Computed values

crystal  space group  case  functional  result
ZrIrSb  F-43m  -3.6% biaxial strain in the (001) plane  DFT-r2SCAN  density 11.03 g/cm³; mean distance to the nearest neighbour 2.709 Å; shortest distance from Sb to its first shell of neighbours 2.709 Å; longest distance from Sb to its first shell of neighbours 2.709 Å; strain normal to the (001) plane 3.468 %
Sc₂GaO₄  C2/c  -  DFT-r2SCAN  density 4.01 g/cm³; energy above competing phases 106 meV/atom; cohesive energy 6.33 eV/atom
La2MgPtSe5  P21/c  -  r²SCAN+rVV10  density 6.48 g/cm³; energy above competing phases 62 meV/atom; cohesive energy 4.98 eV/atom
CaTiAs₂  R-3m  -  DFT-r2SCAN  density 4.66 g/cm³; energy above competing phases -10 meV/atom; cohesive energy 4.31 eV/atom; states at Fermi level 0.20 per eV per atom
Ti₄VMoC₃N₃  P6₃mc  -  DFT-r2SCAN  density 6.00 g/cm³; energy above competing phases 33 meV/atom; cohesive energy 6.77 eV/atom; states at Fermi level 0.30 per eV per atom
amorphous Al₀.₄₇Si₀.₄₂Ta₀.₁₁OxNy (N/(N+O) = 0.14)  -  -  a learned potential  density 3.315 g/cm³; number density 75.843 atoms/nm³; mean coordination of the cations 4.259
Y₈Ge₃Se₅  R-3m  -  DFT-PBEsol  density 5.776 g/cm³; mean distance to the nearest neighbour 2.848 Å; lattice constant a 8.133 Å; lattice constant c 19.93 Å; mean distance from Y to its 6 nearest neighbours 2.877 Å
CsCo₂₀As₆  P-3m1  -  DFT-r2SCAN  density 7.92 g/cm³; energy above competing phases 103 meV/atom; cohesive energy 4.19 eV/atom; states at Fermi level 0.78 per eV per atom